Calculations on Ca$_2$Sn$_3$Bi$_3$ [#189] with r2SCAN+rVV10 yield an energy above hull of 103 meV/atom, a cohesive energy of 3.18 eV/atom, a states at Fermi level of 0.34 per eV per atom, an unenhanced Sommerfeld coefficient of 6.48 mJ/(mol K²), a density of 7.38 g/cm³ and a formation energy with spin-orbit coupling of -0.371 eV/atom.